Computed values

1. La5Ge2Te [I4/mcm]: r²SCAN energy of formation -1.0 eV/atom
2. tetragonal CeORuSb [P4/nmm, No. 129]: MACE-MPA-0 (machine-learned potential) energy of formation -1.7 eV/atom
3. orthorhombic AsTeY [Pnma, No. 62]: GGA-PBEsol energy of formation -1.2 eV/atom
4. Hg3As4O12I2 [P-1]: r²SCAN+rVV10 energy of formation -1.1 eV/atom
5. tetragonal Cr₃FeV₄ [P4/mmm, No. 123]: r²SCAN energy of formation 0.0 eV/atom
6. corundum-type chromium(III) oxide: PBE0 energy of formation -2.4 eV/atom; vs lab value: formation enthalpy = -1140 kJ/mol, or -2.363 eV/atom (trigonal, 298 K)
7. orthorhombic Ca₂FeRh₂ [Immm, No. 71]: r²SCAN energy of formation -0.3 eV/atom
8. rhombohedral CoHfNiSi₃ [R3m, No. 160]: r²SCAN-L (remark: doubtful: it includes the strain energy of another functional's geometry) energy of formation -0.4 eV/atom
9. tetragonal Cr₂MoV₃W₂ [I4mm, No. 107]: GGA-PBEsol energy of formation -0.1 eV/atom
10. monoclinic BrFrITl [P2/m, No. 10]: mBEEF energy of formation -1.4 eV/atom
11. orthorhombic AgF₈LiZn₂ [Cmmm, No. 65]: r²SCAN energy of formation -2.2 eV/atom
12. cubic Al₂RuTi [F-43m, No. 216]: SCAN energy of formation -0.7 eV/atom
13. BeCdHg4Zn2Te8 [Cm]: SG4 (remark: doubtful: it includes the strain energy of another functional's geometry) energy of formation -0.2 eV/atom
14. cubic Fe₅O₈Zn [F-43m, No. 216]: r²SCAN energy of formation -1.6 eV/atom
15. orthorhombic FePd₅Si₃ [Amm2, No. 38]: r²SCAN energy of formation -0.5 eV/atom
16. Nb2Co3NiSi6 [R3m]: MACE-MPA-0 (machine-learned potential) energy of formation -0.4 eV/atom
17. RbMnNpS4 [P21/m]: r²SCAN+rVV10 energy of formation -1.4 eV/atom
18. trigonal Ba₃O₉ScSn₂ [P-3m1, No. 164]: r²SCAN energy of formation -2.7 eV/atom
19. monoclinic Cs₂F₁₂PuV₃ [C2/m, No. 12]: r²SCAN+U energy of formation -3.4 eV/atom
20. orthorhombic Cr₂FeIr [Immm, No. 71]: r²SCAN energy of formation 0.0 eV/atom
21. monoclinic K₂Pb₂Se₆U [C2/m, No. 12]: r²SCAN+rVV10 energy of formation -1.1 eV/atom
22. SrAg2PuCl8 [P-1]: r²SCAN+U energy of formation -1.7 eV/atom
23. tetragonal barium tungstate (BaWO₄) [I4₁/amd, No. 141]: GGA-PBEsol energy of formation -2.7 eV/atom; vs lab value: BaWO4 (I41/a): formation enthalpy = -402 kcal/mol (298 K)
24. cubic BaNNd₃ [Pm-3m, No. 221]: GGA-PBEsol energy of formation -0.4 eV/atom